Computed values

Calculations on Nb3Mn2C (space group P4_132) (double counting: fixed, bands: r2scan, kelvin: 600) with r2SCAN+DMFT at 600 K with a fixed double counting yield a DMFT magnetic-ion character of the band-edge states (lesser of the two edge values, 0 if there is no gap or a broad band defines it) of 0.00 %.
With DFT (r2SCAN), we obtain for LaFeCoSi2 (space group I-4m2) a ⟨V_Bader⟩(La) of 20.2 Å3, a ⟨V_Bader⟩(Fe) of 13.8 Å3, a ⟨V_Bader⟩(Co) of 14.1 Å3 and a ⟨V_Bader⟩(Si) of 16.9 Å3.
Calculations on NaZnAs (space group P4/nmm) with DFT (r2SCAN) yield a calculated density of 4.50 g/cc, an energy above the lowest-energy combination of other phases of -96 meV per atom and an E_coh of 2.35 eV atom⁻¹.
With DFT (r2SCAN), we obtain for Ba3Ge2B6O16 (space group P-1) a C11 of 180 GPa, a C12 of 48.7 GPa, a C13 of 43.7 GPa, a C22 of 115 GPa, a C23 of 43.5 GPa and a C33 of 168 GPa.
Calculations on MgHf2C (space group P6_3/mmc) (at the lattice parameters of MgTi2C) with sX-LDA yield an average DOS within approximately ±0.2 eV of the Fermi level of 0.581 states/eV per atom.
With DFT (r2SCAN), we obtain for LaCu7Zn5 (space group Imm2) a zinc 3d occupation number per atom of 10 and a DOS-weighted average of E − E_F over occupied Zn 3d states of -7.67 eV.
Calculations on TbBi2O4I (space group P4/mmm) (calculated at 600 K) with DFT (r2SCAN) yield a median heat-carrier speed in the least thermally conductive direction of 1.5 km s⁻¹ and a median relaxation time τ of the heat carriers in the most thermally resistive direction of 19 ps.
With r2SCAN+rVV10, we obtain for I4/mmm Ba2PbO4(001) on Fm-3m MgO(100) an ideal work of separation of 0.750 J m⁻², a shortest interfacial contact distance of 2.16 Å and an interface dipole (ID) of -1.61 eV.
Calculations on AlAsBr6 (space group C2/m) with r2SCAN+rVV10 yield a conduction-band density-of-states effective mass of 2.0 m_e, a conduction band effective density of states N_c at 300 K of 6.9e+19 cm^-3, an energy separation to the next conduction band of 0.34 eV, a m_h of 3.4 m_e, an effective hole mass for density of states calculations of 4.6 m_e and an effective density of states in the valence band at 300 K of 2.5e+20 cm^-3.
Calculations on Rb3Cu2Cl7 (space group Ccce) with r2SCAN+rVV10 yield a formation energy relative to the convex hull of 0.0 meV per atom, an E_coh of 3.26 eV atom⁻¹ and a calculated density of 3.39 g/cc.
Calculations on Pb3Te2Se (space group P-3m1) with hybrid DFT (HSE06) yield a calculated lowest direct bandgap of 1.01 eV and a calculated fundamental gap including spin–orbit effects of 0.19 eV.
With r2SCAN+U+rVV10 shifted to the HSE06 gap, we obtain for Tl2InCrCl6 (space group R-3) a n_o(589 nm) of 2.52 and a refractive index n in the crystallographic c direction at λ = 589 nm of 2.43.
With rMS-RPBEl, we obtain for VSn4 (space group I-42m) (+2% uniaxial strain along [100]) an average DOS within approximately ±0.4 eV of the Fermi level of 0.466 states/eV per atom and a highest spin moment of any atom of 1.786 μ_B.
Calculations on NiGaCr4S8 (space group F-43m) with DFT (r2SCAN) yield a conduction-band density-of-states effective mass of 1.7 m_e, a conduction band effective density of states N_c at 300 K of 5.5e+19 cm^-3, an energy of the next same-spin conduction band above the lowest conduction band of 0.11 eV, a m_h of 4.0 m_e, an effective hole mass for density of states calculations of 6.3 m_e and an effective density of states in the valence band at 300 K of 3.9e+20 cm^-3.
With r2SCAN shifted to the HSE06 gap, we obtain for Tl(SO4)(OH) (space group P1) an absorption threshold for vertical transitions at α = 1 μm⁻¹ of 3.62 eV, a calculated absorption onset relative to the band gap of 0.48 eV, an absorption threshold for vertical transitions at α = 10 μm⁻¹ of 4.39 eV, a linear absorption coefficient (direct transitions, 589 nm) of 0.00 per μm and an ideal solar conversion efficiency of a 0.5 micron thick PV cell without phonon-assisted absorption of 0.9 %.
With DFT (r2SCAN), we obtain for Ni6Cu2N (space group Fm-3m) an unscreened free-carrier plasma energy ħω_p of 3.37 eV, a Q_LSP (−ε′/ε″) at 633 nm of 0.17, a fraction of incident sunlight absorbed by an opaque specimen of 40 %, a visible light transmission (VLT) through a 10 nm film of 27 % and an interband ε_2 averaged over 800–2500 nm of 45.
With r2SCAN+rVV10 with HSE06 band edges, we obtain for a bismuth antisite on the tellurium site (BiTe) in Bi2Te3 (space group C2/m) (lattice site 4i, frac. coords [0.43, 0, 0.14]) an E(+1/0) - E_VBM of 0.54 eV and an E_CBM - E(+1/0) of 0.00 eV.
With DFT (r2SCAN), we obtain for Rb6SrF8 (space group Fm-3m) an E_f of -3.12 eV atom⁻¹.
Calculations on the (01-15) surface of CoO2H (space group R-3m) (no spin) with DFT (r2SCAN) yield a surface formation energy of 1.28 J m⁻².
With PET-OMat-S (machine-learned potential), we obtain for D019 Fe3Sn (space group P6_3/mmc) (under uniaxial strain of -0.5% in the [1-100] direction) a strain-induced change in total energy of 0.166 meV per atom and a σ (uniaxial, tension positive) of -0.739 GPa.
Calculations on FeN2 (space group Pnnm) with DFT (r2SCAN) yield an E_f of 0.16 eV atom⁻¹.
Calculations on C8H18N2NiS2 (space group Pc) with r2SCAN+rVV10 yield a formation energy relative to the convex hull of 135 meV per atom, an E_coh of 4.15 eV atom⁻¹ and a calculated density of 1.63 g/cc.
Calculations on Zr2PdAuGa2 (space group P-6m2) (1/1 superlattice) with DFT (LDA) yield a volume of 16.8 Å3/atom.
With r2SCAN+rVV10, we obtain for FeSc2TaS6 (space group R3) a magnetic moment per atom of 0.30 μB per atom.
Calculations on TbPtSb (space group F-43m) with hybrid DFT (HSE06) yield a high-frequency dielectric constant of 15.7, a refractive index n of 3.97, a refractive index anisotropy (Δn) of 0.000, a reflectivity below the band gap of 0.357 and an electronic dipole polarizability of 14.2 Å³ per formula unit.
Calculations on LaNbO4(22-1) (C2/c) with a PtSn(10-11) (P6_3/mmc) overlayer with r2SCAN+rVV10 yield a shortest interfacial contact distance of 2.18 Å and an interface dipole (ID) of 0.75 eV.
Calculations on NaCo(SO4)F·2H2O (space group P2_1/m) with r2SCAN+U yield a formation energy relative to the convex hull of 0.0 meV per atom and a calculated density of 2.84 g/cc.
With HSE06 + spin-orbit coupling, we obtain for the MgTe0.0625S0.9375/Zn0.3125Cd0.6875S0.625Se0.3125Te0.0625 heterojunction, coherently strained to (001)-oriented CdS a barrier height for electrons going from MgTe0.0625S0.9375 to Zn0.3125Cd0.6875S0.625Se0.3125Te0.0625 of -1.172 eV, a barrier height for holes going from MgTe0.0625S0.9375 to Zn0.3125Cd0.6875S0.625Se0.3125Te0.0625 of -0.614 eV, a calculated E_g(MgTe0.0625S0.9375) of 3.530 eV and a calculated E_g(Zn0.3125Cd0.6875S0.625Se0.3125Te0.0625) of 1.743 eV.
Calculations on ScInSe2 (space group R-3m) with DD-r2SCANH with spin-orbit coupling yield a calculated band gap of 0.72 eV.
Calculations on TeO2(110) (P4_12_12) grown on SrWO4(112) (I4_1/a) with r2SCAN+rVV10 with HSE06 band edges yield a barrier height for holes going from TeO2 to SrWO4 of 1.42 eV and a barrier height for electrons going from SrWO4 to TeO2 of -0.405 eV.
With DFT (r2SCAN), we obtain for chalcopyrite ZnSiN2 a principal component of the electric field gradient at the nitrogen site of -1.27 ×10²¹ V/m², a η_Q(N) of 0.67, a size of the N NMR quadrupolar coupling C_Q of 0.628 MHz and a highest-frequency N NQR line of 0.577 MHz.
With r2SCAN+rVV10, we obtain for C15H10CsNO4 (space group P2_1) a shear elastic modulus of 6.1 GPa, a Young's modulus of 16.2 GPa, a Poisson's coefficient ν of 0.34, a calculated density of 2.13 g/cc, an incompressibility K of 15.2 GPa and a universal anisotropy of 3.4.